formula  space group  functional  result
alpha-germanium telluride  -  r2SCAN+rVV10  conventional cell volume (hexagonal axes) 163.0 Å³; number of atoms in the cell 6
WPbS₂Se₂  P3̄m1, no. 164  r2SCAN+rVV10  unit cell volume 135.1 Å³; number of formula units Z 1; volume per atom 22.52 Å³
TiSiO4  F-43m  WC  conventional cell volume (24 atoms) 498.0 Å³
AlPd₆Mg  P4/mmm, no. 123  DFT-r2SCAN  volume of the conventional unit cell 118.8 Å³; number of formula units Z 1
γ-CuTi  P4/nmm, no. 129  DFT-PBE  cell volume 57.79 Å³; number of atoms in the cell 4
Ni₆PtCo  P6̄m2, no. 187  DFT-r2SCAN  unit cell volume 90.18 Å³; number of atoms in the cell 8; volume per atom 11.27 Å³
TlRbO₂  I4̄2d, no. 122  DFT-r2SCAN  cell volume 320.8 Å³; number of atoms in the cell 16
Zn₂Mg₃S₃Se₂  Cm, no. 8  DFT-HSE06  cell volume V 457.7 Å³; number of atoms in the cell 20
V2C  P-3m1  DFT-PBEsol  unit cell volume (Z = 1) 31.76 Å³; volume per atom 10.59 Å³
BiMn₂Li₂O₆  C2/m, no. 12  PBE+U  cell volume V 275.0 Å³; number of atoms in the cell 22; volume per atom 12.50 Å³
Sn₃Mg₃Se₂Te₄  C2/m, no. 12  SOGGA11  conventional cell volume (24 atoms) 643.5 Å³
Fe₂TlS₂  Cmcm, no. 63  DFT-r2SCAN  unit cell volume (Z = 4) 392.6 Å³
TiLiNaF₆  P312, no. 149  DFT-PBEsol  unit cell volume (9 atoms) 103.7 Å³
Hg₄S₂SeTe  Pmmm, no. 47  PET-OMAD-S (machine-learned potential)  unit cell volume 181.7 Å³; number of atoms in the cell 8; volume per atom 22.72 Å³
PNbS4  I-4  r2SCAN+D3(BJ)  volume of the conventional unit cell (12 atoms) 292.6 Å³
CrTiB₄  P6/mmm, no. 191  DFT-PBEsol  cell volume V (12 atoms) 94.03 Å³; volume per atom 7.836 Å³
HfTaW4C4  P2/m  DFT-HSE06  conventional cell volume 119.9 Å³; number of atoms in the cell 10; volume per atom 11.99 Å³
InAgAuPd  I4̄m2, no. 119  HISS  unit cell volume (8 atoms) 139.3 Å³
InAgSiSe₄  I4̄, no. 82  PET-OMAD-S (machine-learned potential)  unit-cell volume (Z = 2) 348.2 Å³
InAl3As4  P-43m  r2SCANh  unit cell volume 191.8 Å³; number of formula units Z 1
In₂Ag₂GeSe₆  Cc, no. 9  vdW-DF3-opt2  cell volume V (44 atoms) 1151 Å³
B1 aluminum nitride  -  DFT-r2SCAN  unit cell volume (8 atoms) 65.62 Å³
WHfO₄  Pc, no. 7  SevenNet-l3i5 (machine-learned potential)  volume of the conventional unit cell (12 atoms) 140.9 Å³
K2SrCdCl6  Fm-3m  DFT-PBEsol  cell volume (40 atoms) 1231 Å³